First-principles data

According to DFT (r2SCAN), Sc₂CuAl₃ [P6₃/mmc] has a formation energy of -0.51 eV per atom.